Computed values

Q: What does DFT (r2SCAN) give for gallium niobate (GaNbO4) (Pnc2, #30) (at 600 K)?
A: The cutoff frequency for 50% of the phonon heat transport in 100 nm grains is 95 cm-1 and the cutoff frequency for 90% of the phonon heat transport in 100 nm grains is 432 cm-1.